Computed values

formula, symmetry, system, functional, remark, result
MgK₆O₄ (112̄0), P6₃mc, "terminated by K over KO, from the bulk band edges", r2SCAN, "The ionisation energy lies outside the usual range, so it may be wrong", valence band maximum below the vacuum level 1.7 eV
BiCoZr (110), F4̄3m, "terminated by BiCoZr over BiCoZr, from the bulk band edges", r2SCAN, -, E_vac − E_CBM 3.1 eV
C₉H₇I₂Mo, P1̄, -, r²SCAN+rVV10 shifted to the HSE06 gap, -, long-wavelength refractive index 2.11; high-frequency dielectric constant 4.46; RI at 589 nm 2.24; birefringence Δn at long wavelengths 0.162; birefringence at 589 nm 0.240; photon energy hν at the 1 per micron onset of direct absorption 2.41 eV
C, Fd-3m, Ce on C's site, HSE06, -, (1+/2+) level relative to the valence band maximum 0.70 eV; (1+/2+) level's depth below the conduction band minimum 4.61 eV; (0/1+) level relative to the valence band maximum 1.39 eV; donor ionization energy (0/1+) 3.92 eV; acceptor ionization energy (1-/0) 4.82 eV; (1-/0) level's depth below the conduction band minimum 0.48 eV
Ni₂Zr₃Y₂, C2/m, -, r2SCAN, -, reflectance (λ = 450 nm) 53 %; reflectance (λ = 550 nm) 55 %; reflectance (λ = 633 nm) 55 %; reflectance (λ = 650 nm) 56 %
GaHf₂N, P6₃/mmc, -, PBEsol, -, atomic volume 15 Å³ per atom
Cu₄Tm₃Ge₄, Immm, -, r2SCAN, -, shortest Cu–Ge bond length 2.45 Å; shortest Tm–Ge bond length 2.89 Å
Sn₄Mn, Fmmm, "neutral O interstitial (Oᵢ), 30 atoms per supercell", PBEsol, doubtful: a label or description may not fit the structure that was computed, max. displacement of host atoms 1.039 Å